Calculated properties

We ran r²SCAN-L on Co3CuInSn (P3m1) and found that its cell volume V (6 atoms) is 81.68 Å³. When AuSnAs (C2) is calculated with r2SCAN, the cell volume V (Z = 4) is 302.4 Å³ and the volume per atom is 25.20 Å³. When Ti3NbMoSi3 (P4mm) is calculated with PBEsol, the cell volume V (8 atoms) is 120.1 Å³. When Ti2Au2NiCuZn2 (P-4m2) is calculated with HSEsol+SOC, the cell volume V (8 atoms) is 113.3 Å³. We ran LDA on Bi2InSbTe6 (R3m) and found that its cell volume V (hexagonal axes) is 956.0 Å³ and its number of atoms in the cell is 30. We ran HSE06+D3 on bismuth telluroiodide (P3m1) and found that its cell volume V is 106.7 Å³ and its number of formula units Z is 1. When TiNb5CoNi5 (Imm2) is calculated with PBEsol, the cell volume V is 329.1 Å³ and the number of formula units Z is 2. We ran r2SCAN on NaPN2 (R-3m) and found that its cell volume V (hexagonal axes, 12 atoms) is 107.2 Å³. When rock-salt KBr (Fm-3m) is calculated with r2SCAN, the cell volume V is 288.0 Å³, the number of formula units Z is 4 and the volume per atom is 36.00 Å³. We ran HSE06 on Cd3Mg3S2Se4 (P3m1) and found that its cell volume V (Z = 1) is 317.0 Å³. When Zn2STe (R3m) is calculated with PBEsol, the cell volume V (hexagonal axes) is 281.7 Å³ and the number of formula units Z is 3. When ScTiFeSi2 (C2/m) is calculated with r2SCAN, the cell volume V is 302.0 Å³, the number of formula units Z is 4 and the volume per atom is 15.10 Å³.